r2SCAN meta-GGA run on CuInZrS3 (space group P2_1/m, no. 11) finished: volume per atom = 22 Å^3/atom
r²SCAN+rVV10 run on Sr4Bi2O(103) surface (space group I4/mmm, no. 139), terminated by half a layer of Sr, with Bi beneath finished: offset of the empty surface band minimum below the bulk CBM = 0.59 eV, direction-averaged surface stress (tensile positive) = -0.2 N/m
r²SCAN+rVV10 run on Si0.93La0.07OxNy glass (N/(N+O) = 0.63) (remark: a learned potential made the glass) finished: mass density ρ_m = 3.195 g cm⁻³, modulus of elasticity = 170.833 GPa, average cation coordination number = 4.216, average bond distance = 1.812 Å, E_form = -1.743 eV per atom
r²SCAN+rVV10 run on LaPd3Bi3 (space group P63/m) finished: calculated energy band gap = 0.0 eV
r²SCAN+D3(BJ)-ATM run on MgAg2SnS4 (space group P-42m, no. 111) (remark: without LO-TO splitting) finished: highest phonon wavenumber at q = 0 (without LO–TO splitting) = 351 1/cm
r²SCAN+rVV10 with HSE06 band edges run on Ag2HgSnTe2S2 (space group C2, no. 5), S-site F (F_S), at the chemical potential limit most favorable to the defect (remark: further charges may be stable) finished: formation energy E_f of the defect with charge +1 for a Fermi level at the top of the valence band = 0.63 eV, formation energy E_f of the defect with charge -1 for a Fermi level at the top of the valence band = 2.03 eV
r2SCAN meta-GGA run on CdHfGeO5 (space group C2/c, no. 15) finished: main component V_zz of the EFG tensor at Ge = 2.98 ×10²¹ V/m², (V_xx − V_yy)/V_zz at the Ge site = 0.96, modulus of the germanium nuclear quadrupole coupling e²Qq/h = 14.1 MHz, highest Ge NQR frequency = 2.17 MHz
r²SCAN+rVV10 run on CuCF6 (space group P2_1, no. 4) finished: mass per unit volume = 3.23 g cm⁻³, signed distance to the hull of all other phases (positive above) = 13 meV per atom, cohesive energy = 4.10 eV per atom
r²SCAN+rVV10 with HSE06 band edges run on BiAlO3(11-20)/KBr(110) interface finished: barrier height for holes going from the film to the substrate = 0.0343 eV, barrier height for electrons going from the substrate to the film = -1.80 eV
PBEsol+DMFT run on FeCu4Se4 (space group I-42m, no. 121) (remark: doubtful: differences from other cells or methods may come from unequal k-meshes, smearings or other settings) finished: long-time d-shell moment in the paramagnet (maximum over sites) = 2.812 μ_B, largest instantaneous d-electron local moment = 2.974 μ_B
r²SCAN with hybrid band edges run on amorphous Hf0.5Sc0.5O1.07N0.46 on GaN (remark: a learned potential made the glass) finished: hole tunneling barrier = -0.235 eV
OFR2 run on C16 Al2Cu finished: density of states within about 0.2 eV of the Fermi energy = 0.336 states/eV per atom
r2SCAN meta-GGA run on AgPd2Sn (space group P4/mmm, no. 123) (remark: doubtful: the cell and its end members may not have kept one structure) finished: energy of mixing ΔE_mix (reference states: Pd3Sn and Ag3Sn, both in space group Pm-3m) = -11.82 meV per atom
r2SCAN meta-GGA run on InGa6Sn2 (space group C2/m, no. 12) finished: 4p orbital population per Ga atom (occupied states) = 2.0, DOS-weighted average of E − E_F over occupied Ga 4p states = -3.74 eV, 5s orbital population per Sn atom (occupied states) = 1.4, DOS-weighted average of E − E_F over occupied Sn 5s states = -6.97 eV, 5p orbital population per Sn atom (occupied states) = 2.3, DOS-weighted average of E − E_F over occupied Sn 5p states = -3.20 eV
r2SCAN meta-GGA run on SrCaPt2Zn (space group Imm2, no. 44) finished: bulk modulus B_0 = 80 GPa
LDA (VWN) run on 3R-Lu2CCl2 finished: calculated energy band gap = 0.8 eV
r2SCAN meta-GGA run on NiGeSb(10-1) surface (space group P2_1/c, no. 14), ISPIN = 1 finished: work function Φ = 4.6 eV
r²SCAN+rVV10 shifted to the HSE06 gap run on Ca2TeI2 (space group P-3m1, no. 164) finished: E_onset (direct absorption, α = 1/μm) = 4.12 eV, calculated absorption threshold measured from the band-gap energy = 0.78 eV, E_onset (direct absorption, α = 10/μm) = 4.20 eV, optical absorption coefficient for vertical transitions at a wavelength of 589 nm = 0.00 per μm, ideal solar cell efficiency η (thickness L = 0.5 μm, direct absorption) = 0.0 %
r2SCAN meta-GGA run on La2Cu3Ga5 (space group Ibam, no. 72) finished: ε_2 at 0.5 eV excluding the intraband (Drude) term = 59, ε_2 at 0.75 eV excluding the intraband (Drude) term = 38, ε_2 at 1 eV excluding the intraband (Drude) term = 26, ε_2 at 1.25 eV excluding the intraband (Drude) term = 19, ε_2 at 1.5 eV excluding the intraband (Drude) term = 17, ε_2 at 2 eV excluding the intraband (Drude) term = 18
DFT (PBEsol) run on In2PdNi (space group P4/mmm, no. 123) finished: density of states within about 0.2 eV of the Fermi energy = 0.416 states/eV per atom, ⟨v_F⟩ = 8.020 10⁵ m/s, VRH shear modulus G = 37.32 GPa, Young's modulus (Voigt–Reuss–Hill average) = 102.7 GPa, elastic constant C11 = 208.1 GPa, elastic constant C12 = 76.25 GPa
r²SCAN+U shifted to the HSE06 gap run on Li2CeLuF8 (space group I-4) finished: long-wavelength refractive index = 1.48, optical dielectric constant = 2.20, 589 nm refractive index = 1.49, long-wavelength birefringence = 0.015, optical birefringence at 589 nm = 0.016, Abbe no. = 110
r2SCAN meta-GGA run on Li3PrP2 (space group P-3m1, no. 164) finished: main component V_zz of the EFG tensor at P = 0.35 ×10²¹ V/m², (V_xx − V_yy)/V_zz at the P site = 0.00
r²SCAN+rVV10 with HSE06 band edges run on P63mc AlN(10-10) on P63mc BeO(10-10) finished: barrier height for holes going from the film to the substrate = 1.82 eV, barrier height for electrons going from the substrate to the film = -2.14 eV
r2SCAN meta-GGA run on ScZr2C3 (space group Immm, no. 71) finished: shear modulus = 138 GPa, modulus of elasticity = 337 GPa